- monoclinic iodine monochloride (ICl) in P2_1/c, No. 14: vdW-DF-cx heat of formation -0.24 eV/atom; vs experimental value: formation enthalpy = -35 kJ/mol (monoclinic)
- BN2S2OF7 in P21/m: DD-r2SCANH theoretical band gap 10.91 eV
- niobium (110) on top of N-terminated ditantalum nitride (11−21): r2SCAN+rVV10 ideal work of separation 3.89 J/m^2, Wad (capped at 2γ_metal) 3.89 J/m^2, wetting angle θ 55.2 deg, interfacial separation 1.32 angstrom
- tetragonal GePtSn2Sr in I4mm, No. 107: DFT (r2SCAN) interband imaginary permittivity ε″ at 3 eV 15, interband imaginary permittivity ε″ at 5 eV 6.2